Simulation summary

Compound; Space group; Functional; Result
NiAs-type magnesium monosulfide; P6_3/mmc; r²SCAN; unit cell volume (Z = 2) 70.34 Å³
rhombohedral Ca2AsPS6; R3; HSE06+D3; unit cell volume (hexagonal axes, Z = 3) 752.7 Å³